Simulation summary

compound, space group, theory, cell volume [Å³], number of formula units Z
KNaH2O2, Pm, SevenNet-l3i5+D3(BJ) (machine-learned potential), 79.62, 1